[GGA-PBEsol] Cu1 O6 Sc3 in P-1, triclinic, (010) plane strained biaxially by +3% (remark: doubtful): static permittivity = 23
[B3LYP] chalcopyrite AGS in I-42d, tetragonal: static permittivity = 9; vs experimental value: static permittivity = 8.37 (chalcopyrite)
[r²SCAN+U and HSE06] Fe2 O6 Sc1 Sn1 in P1, triclinic: static permittivity = 16
[r²SCAN] B3 Ga2 Li2 O9 Rb1 in P2/c, monoclinic: static permittivity = 7
[r²SCAN] Ba1 Ca1 Te3 Zn1 in Cmcm, orthorhombic, +6.75% [001]/[100] shear strain: static permittivity = 14
[r²SCAN+U and HSE06] FeSO4 in Pnma: static permittivity = 8; vs experimental value: FeSO4 (phase not stated): static permittivity = 14.2 (288 K)
[r²SCAN] Sn3Si2GeN8 in Cm, at 10 GPa: static permittivity = 17
[r²SCAN] Br1 H2 K3 in P-3m1, trigonal: static permittivity = 7
[GGA-PBEsol] K1 Na2 Rb1 S2 in P4mm, tetragonal: static permittivity = 9
[r²SCAN] B1 Ba1 F2 Ga1 O3 in P6_3/m, hexagonal: static permittivity = 10
[r²SCAN] Ca1 Ge1 O6 Se1 in P312, trigonal: static permittivity = 10
[r²SCAN] MgGaF5 in C2221: static permittivity = 6
[r²SCAN and r²SCAN+rVV10] Ge1 Pd1 Se3 in C2/m, monoclinic: static permittivity = 10
[r²SCAN+D3(BJ)-ATM] CdS in R3m: static permittivity = 9; vs experimental value: CdS (P63mc): static permittivity = 9.02 (single crystal, 300 K, component for shear acoustic mode)
[GGA-PBEsol] Al5As4Sb in I-4: static permittivity = 12
[GGA-PBEsol] Cd2Mg4S5Se in R3m: static permittivity = 8
[GGA-PBEsol] Ga1 In1 P2 in Cmmm, orthorhombic, at 3 GPa (remark: doubtful): static permittivity = 12
[GGA-PBEsol] In2O3 in Pbcn, +1.5% uniaxial strain along [010], other dimensions held (remark: doubtful): static permittivity = 15
[r²SCAN+U and HSE06] γ-sodium ferrite: static permittivity = 7
[r²SCAN and r²SCAN+rVV10] NaMg2(SO3)2(OH)·H2O in P-1: static permittivity = 6
[r²SCAN] I6 O18 Rb2 Ti1 in R-3, rhombohedral: static permittivity = 18
[PBEsol+U] Ag3 F7 Ir1 in Cm, monoclinic: static permittivity = 10
[r²SCAN and r²SCAN+rVV10] Ag2 Ba1 S2 Se2 Si1 in C2, monoclinic: static permittivity = 12
[r²SCAN] K2ThCu2S4 in C2/m, +1.5% biaxial strain in the (100) plane: static permittivity = 11
[r²SCAN+U and HSE06] nickel(II) selenite (NiSeO3) in Pnma, orthorhombic: static permittivity = 9
[r²SCAN] Ru1 S1 Se1 in P2_13, cubic: static permittivity = 19
[r²SCAN+U and HSE06] rhodonite (CaMn4Si5O15): static permittivity = 9
[r²SCANh] Mg2Zn2Si3As6S in P1: static permittivity = 10
[r²SCAN and r²SCAN+rVV10] double perovskite caesium sodium bismuth chloride (remark: has imaginary modes): static permittivity = 9
[r²SCAN+U and HSE06] Co1 O6 Sn1 Te1 in P-31c, trigonal: static permittivity = 10
[r²SCAN] B2 Hf1 O6 Sn1 in R-3, rhombohedral: static permittivity = 74
[GGA-PBEsol] Ca4 Se1 Te3 in Cmmm, orthorhombic: static permittivity = 13